Calculated properties

Compound	Space group	Functional	Electron-electron repulsion parameter μ
tetragonal B1 Ca1 N1 Ni1	P4/nmm, no. 129	a calculation of the electrons' pair interaction (RPA screening on LDA's bands)	0.16